Calculated properties

With DFT-r2SCAN, we obtain for SrNb2O6 (Pmc21) a unit cell volume of 248.4 Å³ and a number of atoms in the cell of 18.
Calculations on IrAlF6 (#148) with mBEEF yield a unit cell volume (hexagonal axes) of 279.2 Å³ and a number of formula units Z of 3.
With PET-MAD-S 1.6 (machine-learned potential), we obtain for RbLiCdF6 (#149) a unit cell volume (9 atoms) of 153.8 Å³.
With optB88-vdW, we obtain for Cd4S2TeSe (#119) a unit cell volume of 384.2 Å³, a number of formula units Z of 2 and a volume per atom of 24.01 Å³.
With DFT-r2SCAN, we obtain for InAl3AsBi3 (#8) a unit cell volume of 495.2 Å³, a number of atoms in the cell of 16 and a volume per atom of 30.95 Å³.
With DFT-r2SCAN, we obtain for cobalt (#229) a unit cell volume of 21.91 Å³ and a number of atoms in the cell of 2.
Calculations on Cs2SnH2Cl4 (#12) with r²SCAN+rVV10 yield a unit cell volume (Z = 2) of 513.9 Å³ and a volume per atom of 28.55 Å³.
With DFT-r2SCAN, we obtain for Sr5Sn2P6 (#55) a unit cell volume (Z = 2) of 705.1 Å³.
Calculations on BiAuSe (#29) with r²SCAN+D4 yield a unit cell volume of 327.1 Å³, a number of atoms in the cell of 12 and a volume per atom of 27.26 Å³.
Calculations on Sm2Mn3Sb4S12 (#12) with HSE06+D3 (remark: D3 may have made this false) yield a unit cell volume of 869.4 Å³ and a number of formula units Z of 2.
With DFT-PBEsol, we obtain for CdAlGaSe3Te (P1) a unit cell volume of 188.4 Å³ and a number of formula units Z of 1.
With PBE+D3(BJ), we obtain for hcp Zn (P63/mmc) a unit cell volume of 28.49 Å³ and a number of atoms in the cell of 2.
With AM05, we obtain for PtNiGe (#129) a unit cell volume of 80.28 Å³ and a number of atoms in the cell of 6.
Calculations on Sr2TiRuO6 (#87) with MACE-MPA-0 (machine-learned potential) yield a unit cell volume of 249.4 Å³ and a number of formula units Z of 2.
Calculations on InAlN2 (#187) with DFT-PBEsol yield a unit cell volume of 50.34 Å³ and a number of formula units Z of 1.
Calculations on Mo4S2Se5Te (#156) with rVV10 yield a unit cell volume of 253.3 Å³, a number of formula units Z of 1 and a volume per atom of 21.11 Å³.
Calculations on ZnReO3 (#148) with SevenNet-0 (machine-learned potential) (remark: doubtful: it relaxed to a cell whose proportions differ from the given one's by over 8%) yield a unit cell volume (hexagonal axes, 30 atoms) of 332.1 Å³ and a volume per atom of 11.07 Å³.
Calculations on TiTa (#65) with DFT-PBEsol yield a unit cell volume (Z = 2) of 68.00 Å³.
With HSE12, we obtain for CaLaNi2Si4 (#38) a unit cell volume of 275.5 Å³, a number of atoms in the cell of 16 and a volume per atom of 17.22 Å³.
Calculations on ordered Cd0.2Hg0.4Zn0.4Se (#160) with Stillinger-Weber (force field) yield a unit cell volume (hexagonal axes, 30 atoms) of 771.4 Å³.
Calculations on Ca2ZrTiO4S2 (I4mm) with DFT (LDA) yield a unit cell volume of 314.5 Å³ and a number of formula units Z of 2.
Calculations on Ca4PtO6 (#12) with DFT-r2SCAN yield a unit cell volume of 621.3 Å³ and a number of atoms in the cell of 44.
With DFT-PBEsol, we obtain for FePt4Zn (#123) a unit cell volume (6 atoms) of 84.77 Å³.
Calculations on Hf2TiRh3Ni2B (#38) with vdW-DF2 yield a unit cell volume of 266.4 Å³ and a number of atoms in the cell of 18.
Calculations on In4AlAs2Bi3 (#44) with DFT (LDA) yield a unit cell volume of 631.4 Å³, a number of atoms in the cell of 20 and a volume per atom of 31.57 Å³.
With N12, we obtain for CuCd2InS4 (#8) a unit cell volume (16 atoms) of 364.9 Å³ and a volume per atom of 22.81 Å³.
With rigid-ion Morse (force field), we obtain for ordered Ge0.5Si0.5O2 (#47) a unit cell volume of 106.6 Å³ and a number of atoms in the cell of 12.
With DFT-r2SCAN, we obtain for Ag2CuIn (#47) a unit cell volume (Z = 1) of 67.54 Å³ and a volume per atom of 16.89 Å³.
With PBEsol+D3, we obtain for rubidium dibromoiodide (#166) a unit cell volume (hexagonal axes, Z = 3) of 590.9 Å³ and a volume per atom of 49.24 Å³.
Calculations on TcBe2 (#189) with DFT-r2SCAN yield a unit cell volume (9 atoms) of 97.74 Å³.
With PET-OMAD-S (machine-learned potential), we obtain for PtPdSi (#119) (remark: doubtful) a unit cell volume (6 atoms) of 90.54 Å³.
Calculations on Lu2MoO6 (#121) with r²SCAN+rVV10 yield a unit cell volume of 240.2 Å³ and a number of atoms in the cell of 18.